Q: What does r²SCAN+rVV10 give for a small electron polaron in trigonal BaMg2Bi2 (#164) (remark: no self-trapped carrier was found)?
A: The trapping energy is 0.00 eV.

Task: estimate the GFN1-xTB (tight binding) result for rock-salt indium phosphide (+2.4% uniaxial strain along [110], other dimensions held).
Answer: energy relative to the unstrained cell 5.270 meV/atom and uniaxial stress, positive in tension 3.447 GPa

Task: estimate the r2SCAN meta-GGA result for ScHf4TaGe4 (P4/m) (remark: metallic, and in good metals electrons carry most of the heat).
Answer: bulk over shear modulus 1.59, longitudinal sound speed 4.86 km/s, transverse sound speed 2.84 km/s, mean sound speed 3.15 km/s, Debye temperature 355 K and minimum lattice thermal conductivity 0.84 W/(m K)

Task: estimate the PBEsol+D3 result for trigonal MgCdHgSe3 (#156).
Answer: hole mass (harmonic mean over directions) 0.126 m_e

Task: estimate the r²SCAN+rVV10 with HSE06 band edges result for I4/mmm Ba2ZnN2(001) on Pnma SrHfO3(010).
Answer: valence offset (film less substrate) 1.96 eV and conduction offset (film less substrate) -2.59 eV

Task: estimate the r²SCAN with HSE06 band edges result for lead substituting for bismuth in cubic Bi12TiO20 (#197).
Answer: zero phonon line (electron capture at charge 0) 2.69 eV, relaxation energy (electron capture at charge 0) 0.83 eV, mean phonon energy (electron capture at charge 0) 49 meV, lower bound on the Huang Rhys factor (electron capture at charge 0) 17.1, classical barrier to nonradiative capture (electron capture at charge 0) 1.04 eV and emission peak if radiative (electron capture at charge 0) 1.86 eV

Task: estimate the r²SCAN+rVV10 result for rhombohedral titanium disulfide (TiS2) (#166).
Answer: hole mass (in the ab plane) 0.17 m_e and hole mass (along c) 5.9 m_e

Q: What does r2SCAN meta-GGA give for tetragonal Cu3RuS4 (#121)?
A: The width of hyperbolic range is 0.00 eV and the mean interband ε2 from 800 to 2500 nm is 27.